First-principles data

HSE06 gives SrYSe2F [P4/nmm] a cell volume (Z = 2) of 243.3 Å³.
PBE gives ordered Hf0.5Zr0.5N [P4/mmm, No. 123] a cell volume (4 atoms) of 47.59 Å³ and a volume per atom of 11.90 Å³.
PBEsol predicts that NaAlSe2 [I-42d, No. 122] has a cell volume (16 atoms) of 412.5 Å³.
r2SCAN gives Mg2CdZnSe2S2 [Cm] a cell volume of 387.4 Å³ and a number of formula units Z of 2.